Simulation summary

When normal spinel MgAl₂O₄ is calculated with r2SCAN, the D_calc is 3.58 g/cc, the E_hull (compound itself excluded from the hull) is -41 meV/atom and the atomization energy per atom is 6.15 eV per atom. Experiment gives MgAl2O4 (Fd-3m) a density of 3.6 g/cm³ and a cohesive energy of 6.101 eV per atom. We ran r2SCAN+rVV10 on Co3Ni2Zn [C2/m] and found that its D_calc is 9.14 g/cc, its E_hull (compound itself excluded from the hull) is 116 meV/atom, its atomization energy per atom is 4.40 eV per atom and its DOS(EF) is 0.84 per eV per atom. When tetragonal LiScO₂ [I4₁/amd, tetragonal] is calculated with r2SCAN, the D_calc is 3.44 g/cc, the E_hull (compound itself excluded from the hull) is -67 meV/atom and the atomization energy per atom is 6.07 eV per atom. We ran r2SCAN+rVV10 on geikielite (MgTiO₃) (spin polarisation off) and found that its D_calc is 3.93 g/cc and its atomization energy per atom is 6.35 eV per atom. In the lab, MgTiO3 (R-3) shows a density of 4 g/cm³. When half-Heusler MnCuSb is calculated with r2SCAN+rVV10, the D_calc is 7.18 g/cc, the E_hull (compound itself excluded from the hull) is 38 meV/atom, the atomization energy per atom is 3.58 eV per atom and the DOS(EF) is 0.07 per eV per atom. We ran r2SCAN+U on orthorhombic PrMoO₃ [Pnma, orthorhombic] and found that its D_calc is 7.11 g/cc and its E_hull (compound itself excluded from the hull) is -67 meV/atom. We ran r2SCAN+rVV10 on orthorhombic Be₂As₂O₇ [Imm2, orthorhombic] and found that its D_calc is 3.80 g/cc, its E_hull (compound itself excluded from the hull) is 220 meV/atom and its atomization energy per atom is 4.80 eV per atom. We ran r2SCAN on rhombohedral Na₂Mg₆O₇ [R3̄m, rhombohedral] and found that its D_calc is 3.00 g/cc, its E_hull (compound itself excluded from the hull) is 110 meV/atom, its atomization energy per atom is 4.69 eV per atom and its DOS(EF) is 0.23 per eV per atom.